Computed values

At the r2SCAN+rVV10 level, Ba$_{2}$PtAu$_{3}$Sb$_{4}$ in P$\bar{4}$m2 shows an energy above the ground-state hull of 110 meV per atom, a cohesive energy of the solid of 4.00 eV/atom, a DOS(E$_{F}$) of 0.39 per eV per atom, a bare linear specific-heat coefficient γ$_{b}$ of 9.2 mJ/(mol K²), a mass per unit volume of 9.96 g cm⁻³ and a formation energy with SOC of -0.680 eV/atom.
At the DFT-r2SCAN level, Ba4PtAu2 in C2/m shows an energy above the ground-state hull of 50 meV per atom, a cohesive energy of the solid of 3.66 eV/atom, a DOS(E$_{F}$) of 0.47 per eV per atom, a bare linear specific-heat coefficient γ$_{b}$ of 7.70 mJ/(mol K²), a mass per unit volume of 6.69 g cm⁻³ and a formation energy with SOC of -0.678 eV/atom.